Calculations on YAlCO (P63mc, hexagonal) with MACE-MPA-0 (machine-learned potential) yield a unit-cell volume (8 atoms) of 108.9 Å³.

Calculations on TaNbC (P31m, trigonal) with PET-MAD-S 1.6 (machine-learned potential) yield a unit cell volume (9 atoms) of 124.8 Å³ and a volume per atom of 13.87 Å³.

With WC, we obtain for ZnHgTe2 (P3m1, trigonal) a cell volume V of 255.4 Å³, a number of atoms in the cell of 8 and a volume per atom of 31.92 Å³.

With r2SCAN meta-GGA, we obtain for Zr4Ga5 (I4/mmm, tetragonal) a unit cell volume (18 atoms) of 339.3 Å³.

Calculations on TiVO4 (P21/c, monoclinic) with MACE-MPA-0 (machine-learned potential) yield a volume of the conventional unit cell of 126.7 Å³ and a number of atoms in the cell of 12.

With r2SCAN meta-GGA, we obtain for BiInO3 (R3c, rhombohedral) a volume of the unit cell (hexagonal axes) of 434.7 Å³ and a number of formula units Z of 6.

With r2SCAN+rVV10, we obtain for Th2Au (I4/mcm, tetragonal) a cell volume V of 329.8 Å³ and a number of formula units Z of 4.

With DFT (PBEsol), we obtain for PtPdNi2Si4 (Pm, monoclinic) a cell volume (8 atoms) of 106.8 Å³.

Calculations on BaFe4S5 (C2/m) with r2SCAN meta-GGA yield a unit cell volume (40 atoms) of 934.8 Å³ and a volume per atom of 23.37 Å³.

With r2SCAN meta-GGA, we obtain for Y3TlP4 (Pm-3m) a cell volume of 185.3 Å³ and a number of atoms in the cell of 8.

With DFT-LDA, we obtain for ScAu3 (P63/mmc) a unit cell volume of 137.1 Å³ and a number of atoms in the cell of 8.

Calculations on GaAlSb2 (P3m1) with r2SCAN meta-GGA yield a unit cell volume of 116.6 Å³, a number of formula units Z of 1 and a volume per atom of 29.16 Å³.

With HISS, we obtain for Au2InGaTe4 (I-42m, tetragonal) a unit cell volume (16 atoms) of 497.1 Å³ and a volume per atom of 31.07 Å³.

With DFT (PBE), we obtain for InVO4 (Cmmm, orthorhombic) a unit-cell volume (Z = 2) of 139.9 Å³ and a volume per atom of 11.66 Å³.

Calculations on Ti4TaSiGe6 (P2, monoclinic) with DFT (PBEsol) yield a volume of the unit cell (Z = 1) of 187.0 Å³.

Calculations on Ag2Fe3O2F7 (Ima2, orthorhombic) with r2SCAN+U yield a volume of the conventional unit cell (Z = 4) of 715.7 Å³.

Calculations on ScHf3C2S2 (P3m1, trigonal) with HSE06 hybrid DFT yield a unit cell volume of 119.2 Å³, a number of formula units Z of 1 and a volume per atom of 14.90 Å³.

Calculations on Zr7NbPd2 (Amm2, orthorhombic) with r2SCAN meta-GGA yield a unit cell volume of 412.4 Å³ and a number of formula units Z of 2.

With DFT (PBE), we obtain for C15 TaV2 (Fd-3m, cubic) a cell volume (Z = 8) of 363.0 Å³.

Calculations on HgMnSeTe (P3m1, trigonal) with SOGGA yield a unit cell volume (Z = 2) of 232.6 Å³.

Calculations on La2Pb (P63/mmc) with PET-OMat-S (machine-learned potential) yield a unit cell volume of 199.2 Å³, a number of formula units Z of 2 and a volume per atom of 33.19 Å³.

Calculations on BaSr2Hg4 (Immm, orthorhombic) with DFT (PBEsol) yield a volume of the unit cell of 442.5 Å³ and a number of atoms in the cell of 14.

Calculations on Mg3N2 (P-3m1) with mBEEF yield a unit cell volume of 56.49 Å³ and a number of formula units Z of 1.

With PET-MAD-S 1.6 (machine-learned potential), we obtain for Ru2AgSn4 (R-3m, rhombohedral) a volume of the conventional unit cell (hexagonal axes, 21 atoms) of 448.2 Å³.

With DFT (PBEsol), we obtain for Ni8ZnSi2 (Immm, orthorhombic) a volume of the conventional unit cell of 240.2 Å³ and a number of atoms in the cell of 22.

Calculations on BaCd2PtSi (I4mm, tetragonal) with DFT (PBEsol) yield a cell volume (10 atoms) of 229.1 Å³.

With r2SCAN+U, we obtain for Pb2CoTiO6 (I4mm) a volume of the conventional unit cell of 267.6 Å³ and a number of formula units Z of 2.

Calculations on Li2GaAlSi4As8 (P-4) with r2SCAN meta-GGA yield a unit cell volume of 345.3 Å³ and a number of formula units Z of 1.

With r2SCAN meta-GGA, we obtain for CaCo2B2 (I4/mmm, tetragonal) a volume of the unit cell of 123.7 Å³ and a number of atoms in the cell of 10.

With DFT (PBEsol), we obtain for Hg2Zn3S2Te3 (Cm, monoclinic) a volume of the conventional unit cell (20 atoms) of 538.8 Å³ and a volume per atom of 26.94 Å³.

With r2SCAN meta-GGA, we obtain for full-Heusler Ni2HfSn a volume of the unit cell (16 atoms) of 241.4 Å³.

Calculations on CaAgSb (F-43m, cubic) with HSE06 hybrid DFT yield a unit cell volume (Z = 4) of 316.0 Å³.